r²SCAN, harmonic predicts that tetragonal Zr₂Co₂In (space group #127) has a first phonon band gap edge ratio from r2SCAN (upper/lower, 1 when there is no gap) of 1.17, a zero-point energy (ZPE) calculated with r2SCAN of 29.0 meV/atom and a r²SCAN-calculated S_vib at 298 K of 170.0 J/(mol K).
r²SCAN, harmonic predicts that orthorhombic Sr₉Mg₄Sb₉ (space group #55) has a first phonon band gap edge ratio from r2SCAN (upper/lower, 1 when there is no gap) of 1.13, a zero-point energy (ZPE) calculated with r2SCAN of 21.7 meV/atom and a r²SCAN-calculated S_vib at 298 K of 937 J/(mol K).
r²SCAN+rVV10, harmonic gives zircon-type hafnium(IV) silicate (HfSiO4) (element: O) a first phonon band gap edge ratio from r2SCAN (upper/lower, 1 when there is no gap) of 1.01, a zero-point energy (ZPE) calculated with r2SCAN of 88.6 meV/atom, a r²SCAN-calculated S_vib at 298 K of 90.6 J/(mol K), an oxygen phonon band centre ω_av (r2SCAN) of 520 cm-1, a mean force constant of O (r2SCAN) of 330 N/m and a single-axis r.m.s. atomic displacement √⟨u²⟩ of O at T = 0 K (r2SCAN meta-GGA) of 0.0527 Å.
r²SCAN, harmonic predicts that KMn4O8 (space group Cm) (element: K) has a first phonon band gap edge ratio from r2SCAN (upper/lower, 1 when there is no gap) of 1.03, a zero-point energy (ZPE) calculated with r2SCAN of 74.2 meV/atom, a r²SCAN-calculated S_vib at 298 K of 211 J/(mol K), a potassium phonon band centre ω_av (r2SCAN) of 122 cm-1, a mean force constant of K (r2SCAN) of 44 N/m and a single-axis r.m.s. atomic displacement √⟨u²⟩ of K at T = 0 K (r2SCAN meta-GGA) of 0.0669 Å.
r²SCAN, harmonic predicts that hexagonal zirconium(III) nitride (ZrN) (space group #194) has a first phonon band gap edge ratio from r2SCAN (upper/lower, 1 when there is no gap) of 1.29, a zero-point energy (ZPE) calculated with r2SCAN of 65.3 meV/atom and a r²SCAN-calculated S_vib at 298 K of 35.4 J/(mol K). In the lab, ZrN (Fm-3m) shows a standard entropy of 38.89 J/(mol K) (298 K).
r²SCAN, harmonic predicts that hexagonal InGaO3 (space group P63/mmc) has a first phonon band gap edge ratio from r2SCAN (upper/lower, 1 when there is no gap) of 1, a zero-point energy (ZPE) calculated with r2SCAN of 66.5 meV/atom and a r²SCAN-calculated S_vib at 298 K of 93.0 J/(mol K).
r²SCAN+rVV10, harmonic gives HoZnAsO (space group R-3m) a first phonon band gap edge ratio from r2SCAN (upper/lower, 1 when there is no gap) of 1.06, a zero-point energy (ZPE) calculated with r2SCAN of 39.1 meV/atom and a r²SCAN-calculated S_vib at 298 K of 122.0 J/(mol K).
r²SCAN+rVV10, harmonic predicts that Cs3YF6 (space group Ia-3) has a first phonon band gap edge ratio from r2SCAN (upper/lower, 1 when there is no gap) of 1.09, a zero-point energy (ZPE) calculated with r2SCAN of 31.8 meV/atom and a r²SCAN-calculated S_vib at 298 K of 378 J/(mol K).
r²SCAN, harmonic predicts that orthorhombic niobium subnitride (Nb2N) (space group #58) has a first phonon band gap edge ratio from r2SCAN (upper/lower, 1 when there is no gap) of 1.6, a zero-point energy (ZPE) calculated with r2SCAN of 57.4 meV/atom and a r²SCAN-calculated S_vib at 298 K of 64.2 J/(mol K). When Nb2N (phase not stated) is measured, the standard entropy is 67 J/(mol K) (298 K).
r²SCAN, harmonic predicts that chalcopyrite silver aluminium diselenide (AgAlSe2) (space group #122) has a first phonon band gap edge ratio from r2SCAN (upper/lower, 1 when there is no gap) of 1.53, a zero-point energy (ZPE) calculated with r2SCAN of 31.7 meV/atom and a r²SCAN-calculated S_vib at 298 K of 151.6 J/(mol K).
r²SCAN, harmonic gives n = 2 Ruddlesden–Popper Sr₃Ti₂O₇ a first phonon band gap edge ratio from r2SCAN (upper/lower, 1 when there is no gap) of 1.05, a zero-point energy (ZPE) calculated with r2SCAN of 57.1 meV/atom and a r²SCAN-calculated S_vib at 298 K of 269 J/(mol K).
r²SCAN, harmonic gives tetragonal Zn₃BeAl₈O₁₆ (space group #122) a first phonon band gap edge ratio from r2SCAN (upper/lower, 1 when there is no gap) of 1, a zero-point energy (ZPE) calculated with r2SCAN of 87.0 meV/atom and a r²SCAN-calculated S_vib at 298 K of 339 J/(mol K).